First-principles data

## Th6AsSe2S3 in C2/m
DFT (r2SCAN) results
hull distance: 2 meV/atom
cohesive energy: 6.24 eV per atom
DOS at E_F: 0.58 per eV per atom
band-structure Sommerfeld coefficient γ_band: 16.4 mJ/(mol K²)
crystallographic density D_x: 9.53 g/cm³
formation energy E_f calculated with spin–orbit coupling (SOC): -1.855 eV per atom

## ordered LaSb0.25P0.75 in #47
r²SCAN+rVV10 results
hull distance: 46 meV/atom
cohesive energy: 5.49 eV per atom
DOS at E_F: 0.04 per eV per atom
band-structure Sommerfeld coefficient γ_band: 0.18 mJ/(mol K²)
crystallographic density D_x: 5.43 g/cm³
formation energy E_f calculated with spin–orbit coupling (SOC): -1.701 eV per atom

## Ba2MnReO6 in Fm-3m
DFT (r2SCAN) results
hull distance: 0.0 meV/atom
cohesive energy: 5.70 eV per atom
DOS at E_F: 0.31 per eV per atom
band-structure Sommerfeld coefficient γ_band: 7.2 mJ/(mol K²)
crystallographic density D_x: 7.47 g/cm³
formation energy E_f calculated with spin–orbit coupling (SOC): -2.504 eV per atom

## La2Au3Ge in #69
DFT (r2SCAN) results
hull distance: 18 meV/atom
cohesive energy: 4.58 eV per atom
DOS at E_F: 0.56 per eV per atom
band-structure Sommerfeld coefficient γ_band: 7.98 mJ/(mol K²)
crystallographic density D_x: 10.8 g/cm³
formation energy E_f calculated with spin–orbit coupling (SOC): -0.933 eV per atom